compound & space group & case & method & remark & result \\
\hline
ZnGaPO & P2 & - & r2SCAN+rVV10 & - & ρ_calc 4.78 g/cc; energy above the convex hull of competing phases 169 meV/atom; cohesive energy per atom 3.72 eV/atom \\
Zn2(AsO4)(OH) & P-1 & electrons & r2SCAN + spin-orbit coupling & - & thermopower S with 1e+18 carriers/cm³ at 900 K -506 μV/K; thermopower S with 1e+19 carriers/cm³ at 900 K -311 μV/K; thermopower S with 1e+20 carriers/cm³ at 900 K -134 μV/K \\
PtZn8 & I4/mmm & (001) biaxial strain, ε = -1% & MACE-MPA-0 (machine-learned potential) & - & energy difference ΔE with respect to the unstrained lattice 1.023 meV/atom; mean in-plane normal stress in the tension-positive convention -1.162 GPa \\
V13Re2 & P-1 & - & r2SCAN, from the optical spectrum & - & conduction-electron plasma energy 4.91 eV \\
Gd3CuGeS7 & P63 & - & r2SCAN & - & single-axis rms displacement u_rms (Gd, 298 K) 0.088 angstrom; single-axis rms displacement u_rms (Cu, 298 K) 0.108 angstrom; single-axis rms displacement u_rms (Ge, 298 K) 0.081 angstrom; single-axis rms displacement u_rms (S, 298 K) 0.089 angstrom \\
Pb2HgS2Br2 & C2/m & - & LDA & doubtful: it includes the strain energy of another functional's geometry & ΔEf -0.71 eV/atom \\
Al5P2AsSb2 & I-4m2 & - & GAM & - & lowest optical phonon frequency at Γ (imaginary shown as negative) 58.15 cm⁻¹ \\
Ta2Si/GaN(10-10) & - & - & r2SCAN & - & interface energy per unit area 1.78 J/m^2 \\
Hf2ZrSnS8 & P1 & P1 ordering & SevenNet-l3i5+D3(BJ) (machine-learned potential) & - & average volume per atom 21.9 Å^3/atom \\
CrFe3NiAl5 & P4mm & - & r2SCAN & the magnetic order is undecided & net magnetic moment μ 0.07 μB per atom \\
NbVInC & P-3m1 & - & r2SCAN & - & rigidity modulus 101 GPa; elastic modulus (E) 249 GPa \\
Cu2GaAlO2(AsO4)2 & P21 & - & r2SCAN+U & - & ΔEf -1.73 eV/atom \\
In2O3 & Pbcn & - & r2SCANh & - & static εr 13.1 \\
Ba3Pd2ScO9 & P-3m1 & - & r2SCAN & - & Vzz(Sc) 0.16 ×10²¹ V/m²; ηQ(Sc) 0.00; magnitude of CQ(Sc) 0.838 MHz; maximum scandium nuclear quadrupole resonance (NQR) frequency 0.179 MHz \\
ScFeSi2 & Cmce & - & r2SCAN & the magnetic order is undecided & net magnetic moment μ 0.01 μB per atom \\
Hf3N & R-3c & - & r2SCAN & - & hyperbolic bandwidth 0.00 eV; C* value in CIELAB colour space 1; L* 75; a* (redness/greenness) -1; b* component in CIE L*a*b* color space 1; plasma energy (minimum over polarisation directions) 2.55 eV \\
Ti5Ru2O2 & I4/mmm & - & r2SCAN & - & average volume per atom 12.5 Å^3/atom \\
Rb2SnO2 & P212121 & holes & r2SCAN + spin-orbit coupling & - & thermopower S with 1e+18 carriers/cm³ at 600 K 661 μV/K; thermopower S with 1e+19 carriers/cm³ at 600 K 463 μV/K; thermopower S with 1e+20 carriers/cm³ at 600 K 269 μV/K; thermopower S with 1e+21 carriers/cm³ at 600 K 101 μV/K \\
Li2PtH6 & Fm-3m & uniaxial strain ∥ [110]: +1% & HSE06+BSE & - & RI at 589 nm (incl. excitons) 2.256 \\
BaZnGe & P63/mmc & - & r2SCAN & - & imaginary part of the dielectric constant due to interband transitions at 3 eV 13; imaginary part of the dielectric constant due to interband transitions at 5 eV 7.0 \\
Zr4SnC2Bi & P-6m2 & - & r2SCAN & - & bulk modulus B0 130 GPa \\
Ru2HfGa & P4/mmm & - & r2SCAN & - & L* 75; redness (a*) -2; CIELAB b* -1; CIE 1976 a,b chroma 2 \\
Ca4IrAg & C2/c & - & r2SCAN & - & first-neighbor distance r(Ca–Ir) 2.90 angstrom; first-neighbor distance r(Ca–Ag) 3.14 angstrom \\
V4NbCN4 & R3m & - & PBEsol & - & average volume per atom 9.0 Å^3/atom \\
parakeldyshite (Na2ZrSi2O7) & P-1 & - & r2SCAN & - & bulk modulus B0 60 GPa \\
Sr3Zn2P4 & C2/m & - & PBEsol & without LO-TO splitting & top zone-centre optical mode 417 cm⁻¹ \\
RuC2O2I2 & P-1 & - & r2SCAN+rVV10 & - & calculated band gap 2.20 eV \\
Mn2HfTe4 & C2/m & - & r2SCAN + spin-orbit coupling & - & anisotropy constant K 1.61 MJ/m³; anisotropy energy E_ani 0.95 meV per magnetic atom \\
TaB & Cmcm & (100) surface, 9.8 Å film & BEEF-vdW & doubtful: it includes the strain energy of another functional's geometry & surface energy σ 4.35 J/m^2 \\
amorphous-SiO2/mostly crystalline HfO2 interface with an oxide layer of Rb and Mg in a 75:25 ratio & - & - & r2SCAN & a learned potential made the glass & Vth shift -1.719 V; added thickness 2.594 angstrom; E_form per cation w.r.t. crystalline oxide -1.401 eV \\
La2ScTaO7 & Imma & electron transport & HSE06 + spin-orbit coupling & - & thermopower S with 1e+18 carriers/cm³ at 600 K -691 μV/K; thermopower S with 1e+19 carriers/cm³ at 600 K -492 μV/K; thermopower S with 1e+20 carriers/cm³ at 600 K -296 μV/K; thermopower S with 1e+21 carriers/cm³ at 600 K -108 μV/K \\
BeSnSb2 & I-42d & - & r2SCAN+rVV10 & - & average atomic basin volume of beryllium from Bader analysis 3.6 Å^3; average atomic basin volume of tin from Bader analysis 29.3 Å^3; average atomic basin volume of antimony from Bader analysis 39.2 Å^3 \\